Computed values

Task: estimate the HSE06+SOC result for holes in K₃AuGe₄ (Pmmn).
Answer: Seebeck coefficient at 900 K (doping 1e+18 per cm³) 666 μV/K, Seebeck coefficient at 900 K (doping 1e+19 per cm³) 505 μV/K, Seebeck coefficient at 900 K (doping 1e+20 per cm³) 310 μV/K and Seebeck coefficient at 900 K (doping 1e+21 per cm³) 139 μV/K

Q: What does r2SCAN+D4 give for Hf₃Se₅ (P31m)?
A: The density is 6.97 g/cm³, the energy above competing phases is 260 meV/atom and the states at Fermi level is 0.46 per eV per atom.

Task: estimate the r2SCAN with HSE06 band edges result for hydrogen in an interstitial position (Hᵢ) in GaAl₇N₈ (Cm) (at the defect's most favorable μ limit).
Answer: formation energy with Fermi level at valence band top (charge +1) -0.17 eV, formation energy with Fermi level at valence band top (charge 0) 3.63 eV and formation energy with Fermi level at valence band top (charge -1) 6.00 eV

Task: estimate the r2SCAN shifted to the HSE06 gap result for CsCuH₂F₈ (C2/m).
Answer: calculated onset above band gap 0.20 eV, onset of direct absorption at 10 per μm 3.00 eV, direct absorption at 589 nm 0.00 per μm and efficiency of an ideal solar cell 0.5 μm thick by direct absorption 6.8 %

Task: estimate the r²SCAN result for Ca₂Ge₃ (Cmcm).
Answer: unscreened plasma energy of free electrons 3.51 eV, least unscreened plasma energy over polarisations 2.60 eV, lowest plasmon 13.63 eV, plasmonic quality −ε1/ε2 at 633 nm 0.11, sunlight absorbed by an opaque piece 51 % and daylight through a 10 nm film 36 %

Q: What does r2SCAN with HSE06 band edges give for europium at the zinc position (EuZn) in ZnGa₂S₄ (P-42m)?
A: The unpaired electrons (charge +1) is 6 and the unpaired electrons (charge 0) is 7.

Task: estimate the r2SCAN+rVV10 result for C28H22N8O6 (P-1).
Answer: mean Bader charge (C) 0.44 e, mean Bader charge (H) 0.14 e, mean Bader charge (O) -1.22 e and mean Bader charge (N) -1.03 e

Q: What does r²SCAN give for HfSn (P2₁3)?
A: The permittivity at 633 nm (ε1) is 2.0 and the permittivity at 633 nm (ε2) is 15.

Task: estimate the r²SCAN result for YSc₃Fe (Pm-3m).
Answer: permittivity at 633 nm (ε1) 2.9 and permittivity at 633 nm (ε2) 18

Q: What does SOGGA give for FePt2In (P4/mmm) (remark: not the ground state)?
A: The lowest optical phonon at the zone centre (negative if imaginary) is 80.29 cm⁻¹.

Task: estimate the r²SCAN result for BiMgRuO₆ (P-31c).
Answer: largest spin moment within a sphere 1.37 μB

Task: estimate the r2SCAN+rVV10 result for Y₈PTe₄S₃ (R-3m).
Answer: colour CIELAB (L*) 68, colour CIELAB (a*) 0.00, colour CIELAB (b*) 17 and colour CIELAB (C*) 17

Q: What does HSE06 give for iodine at the selenium position (ISe) in Ge₄Se₉ (Pca2₁) (4a position with (x, y, z) = (0.15, 0.3, 0.09))?
A: The zero phonon line (hole capture at charge 0) is 1.36 eV, the relaxation energy (hole capture at charge 0) is 0.71 eV, the mean phonon energy (hole capture at charge 0) is 15 meV, the lower bound on the Huang Rhys factor (hole capture at charge 0) is 47.1, the classical barrier to nonradiative capture (hole capture at charge 0) is 0.15 eV and the emission peak if radiative (hole capture at charge 0) is 0.65 eV.

Q: What does r²SCAN give for the 57Fe Mössbauer spectrum of Li₄Fe₃V₃W₂O₁₆ (P1)?
A: The mean isomer shift against α-iron is 0.79 mm/s.

Task: estimate the r²SCAN result for V6SiSb (Pm-3).
Answer: interband ε2 (0.5 eV) 68, interband ε2 (0.75 eV) 53, interband ε2 (1 eV) 50, interband ε2 (1.25 eV) 45, interband ε2 (1.5 eV) 32 and interband ε2 (2 eV) 31

Task: estimate the r²SCAN result for Co6InAs4 (P-6m2).
Answer: elastic constant (C11) 238 GPa, elastic constant (C12) 124 GPa, elastic constant (C13) 97.5 GPa, elastic constant (C33) 207 GPa and elastic constant (C44) 41.7 GPa

Q: What does r2SCAN+SOC give for holes in GaTaO₄ (C2/m)?
A: The highest power factor over relaxation time (300 K) is 19 ×10¹⁰ W/(m K² s), the highest power factor over relaxation time (600 K) is 31 ×10¹⁰ W/(m K² s) and the highest power factor over relaxation time (900 K) is 37 ×10¹⁰ W/(m K² s).

Q: What does r2SCAN+rVV10 give for RbAcSn₂Cl₈ (P-1)?
A: The field gradient Vzz (Sn) is -16.7 ×10²¹ V/m² and the field gradient's asymmetry (Sn) is 0.02.

Task: estimate the r2SCAN with HSE06 band edges result for hydrogen in an interstitial position (Hᵢ) in Sr₃Sc₂O₆ (I4/mmm) (at the defect's most favorable μ limit).
Answer: formation energy with Fermi level in mid gap 0.82 eV

Task: estimate the r²SCAN result for La3FeSiS7 (P63).
Answer: mean Bader basin volume (La) 20.7 Å³, mean Bader basin volume (Fe) 11.8 Å³, mean Bader basin volume (Si) 5.4 Å³ and mean Bader basin volume (S) 26.9 Å³

Task: estimate the r²SCAN result for La₂Ni₃Ge₅ (Ibam).
Answer: nearest neighbours (Ni–Ge) 2.39 Å and nearest neighbours (La–Ge) 3.02 Å

Q: What does r2SCAN+rVV10 give for KYS₂ (R-3m)?
A: The vibrational free energy (50 K) is 33 meV/atom, the vibrational free energy (100 K) is 30 meV/atom, the vibrational free energy (200 K) is 13 meV/atom, the vibrational free energy (298 K) is -14 meV/atom, the vibrational free energy (600 K) is -141 meV/atom and the vibrational free energy (1000 K) is -368 meV/atom.

Q: What does r²SCAN give for Mg₂Ag₃Zn₄ (C2/m)?
A: The formation energy is -0.08 eV per atom.

Q: What does r2SCAN+rVV10 give for La₃CuGeSe₇ (P6₃)?
A: The highest phonon frequency is 305 cm-1, the highest longitudinal phonon frequency at gamma is 305 cm-1, the mean phonon frequency is 138 cm-1, the Debye temperature of the mean phonon frequency is 264 K, the widest phonon gap is 40 cm-1 and the zero point energy is 25.6 meV/atom.